F on Se's site in Bi4Se3S3 [Pmc21] (site 2a at 0 0.05 0.71, in the growth that favours it most) was studied in r2SCAN+rVV10 with HSE06 band edges (remark: further charges may be stable), where its formation energy with the Fermi level at midgap equals 0.21 eV.